Simulation summary

Sr2YCu2MnO7 (No. 46) / r2SCAN+U / magnitude of the Mn quadrupole coupling constant 38.7 MHz / position of the highest-frequency peak in the manganese NQR spectrum 11.1 MHz
ordered Nb3In0.5Ga0.5 (No. 148) / DFT-r2SCAN / magnitude of the In quadrupole coupling constant 5.59 MHz / position of the highest-frequency peak in the indium NQR spectrum 0.932 MHz / zz component of the Ga electric-field-gradient tensor in its principal axis system -1.80 ×10²¹ V/m² / EFG asymmetry (Ga) 0.00 / magnitude of the Ga quadrupole coupling constant 7.43 MHz / position of the highest-frequency peak in the gallium NQR spectrum 3.71 MHz
Ca2NiPoO6 (No. 14) / r2SCAN+U / magnitude of the Ni quadrupole coupling constant 1.94 MHz / position of the highest-frequency peak in the nickel NQR spectrum 0.980 MHz / zz component of the Po electric-field-gradient tensor in its principal axis system -4.23 ×10²¹ V/m² / EFG asymmetry (Po) 0.49
V6PdPt (No. 200) / DFT-r2SCAN / magnitude of the Pd quadrupole coupling constant 3.76 MHz / position of the highest-frequency peak in the palladium NQR spectrum 1.12 MHz
ZrAuZn (No. 194) / DFT-r2SCAN / magnitude of the Zn quadrupole coupling constant 19.6 MHz / position of the highest-frequency peak in the zinc NQR spectrum 5.87 MHz
K2AuTaSe4 (Fddd) / r2SCAN+rVV10 / magnitude of the Ta quadrupole coupling constant 333 MHz / position of the highest-frequency peak in the tantalum NQR spectrum 68.7 MHz / zz component of the Se electric-field-gradient tensor in its principal axis system 17.5 ×10²¹ V/m² / EFG asymmetry (Se) 0.30
Mg3(BO3)(OH)3 (No. 176) / DFT-r2SCAN / magnitude of the H quadrupole coupling constant 0.315 MHz / position of the highest-frequency peak in the hydrogen NQR spectrum 0.236 MHz / zz component of the B electric-field-gradient tensor in its principal axis system 2.83 ×10²¹ V/m² / EFG asymmetry (B) 0.00 / magnitude of the B quadrupole coupling constant 2.78 MHz / position of the highest-frequency peak in the boron NQR spectrum 1.39 MHz
Zr6RuIn2 (P-62m) / DFT-r2SCAN / magnitude of the In quadrupole coupling constant 315 MHz / position of the highest-frequency peak in the indium NQR spectrum 52.5 MHz
Sc4HfN4 (No. 87) / DFT-r2SCAN / magnitude of the Hf quadrupole coupling constant 3975 MHz / position of the highest-frequency peak in the hafnium NQR spectrum 852 MHz / zz component of the N electric-field-gradient tensor in its principal axis system -0.83 ×10²¹ V/m² / EFG asymmetry (N) 0.13 / magnitude of the N quadrupole coupling constant 0.410 MHz / position of the highest-frequency peak in the nitrogen NQR spectrum 0.321 MHz
CuZrNS (No. 166) / DFT-r2SCAN / magnitude of the Zr quadrupole coupling constant 15.7 MHz / position of the highest-frequency peak in the zirconium NQR spectrum 4.72 MHz / zz component of the N electric-field-gradient tensor in its principal axis system -0.85 ×10²¹ V/m² / EFG asymmetry (N) 0.00 / magnitude of the N quadrupole coupling constant 0.418 MHz / position of the highest-frequency peak in the nitrogen NQR spectrum 0.313 MHz
Mg14ZnCrO16 (Pmmm) / r2SCAN+U / magnitude of the Cr quadrupole coupling constant 31.7 MHz / position of the highest-frequency peak in the chromium NQR spectrum 17.7 MHz
ScNi4Si2 (No. 136) / DFT-r2SCAN / magnitude of the Ni quadrupole coupling constant 6.62 MHz / position of the highest-frequency peak in the nickel NQR spectrum 3.48 MHz / zz component of the Si electric-field-gradient tensor in its principal axis system 1.73 ×10²¹ V/m² / EFG asymmetry (Si) 0.43